When CaFeSi (P-6m2) is calculated with DFT (r2SCAN), the magnetic moment per formula unit is 0.00 μB. We ran DFT (PBEsol) on monoclinic Fe3CoPd2 (P2/m) (remark: another spin order may be lower) and found that its total magnetic moment is 10.64 μB/formula unit. When cubic Pd7Ag (Fm-3m) is calculated with DFT (r2SCAN), the net magnetic moment is 1.97 μB per formula unit. When tetragonal Ce2CoSb4 (P-4m2) is calculated with r2SCAN+rVV10, the net magnetic moment per formula unit is 0.00 μB.